DFT results

According to HSE06, the gallium–hydrogen complex (Ga_Al–H_i) in theta-Al2O3 has a metastable (+1/0) CTL above the VBM of 5.45 eV, a metastable (+1/0) CTL below the CBM of 1.12 eV, a metastable (0/-1) CTL above the VBM of 3.21 eV and a metastable (0/-1) CTL below the CBM of 3.36 eV.

At the r2SCAN level, the scandium–fluorine complex (Sc_Zr–F_i) in baddeleyite (ZrO2) (remark: Sc_Zr–F_i(0) can rearrange into a lower defect; the host may rearrange around Sc_Zr–F_i(0); Sc_Zr–F_i can rearrange into a lower defect) shows a metastable (0/-1) CTL above the VBM of 0.35 eV.

According to r2SCAN, the zirconium–oxygen complex (Zr_Hf–O_i) in polar orthorhombic HfO2 (space group Pca21, orthorhombic) has a metastable (+1/0) CTL above the VBM of 0.13 eV, a metastable (0/-1) CTL above the VBM of 1.88 eV and a metastable (-1/-2) CTL above the VBM of 1.12 eV.

At the r2SCAN level, the hafnium–lithium complex (Hf_Si–Li_i) in quartz (SiO2) (space group P3221, trigonal) (remark: the host may rearrange around Hf_Si–Li_i(-1)) shows a metastable (0/-1) CTL above the VBM of 5.15 eV.